DFT results

Task: estimate the PET-OMat-S (machine-learned potential) result for Fe2Ni12GaGe [I4/mmm].
Answer: conventional cell volume 358.2 Å³ and number of formula units Z 2

Task: estimate the GGA-PBEsol result for Ag5Cl4Br [I4/mmm].
Answer: conventional cell volume 415.6 Å³ and number of formula units Z 2

Task: estimate the SevenNet-0 (machine-learned potential) result for GeIn2S2Te2 [I-4m2].
Answer: volume of the conventional unit cell (14 atoms) 380.5 Å³

Q: What does r²SCAN give for CaCSbF [#6]?
A: The unit cell volume is 1219 Å³ and the number of atoms in the cell is 64.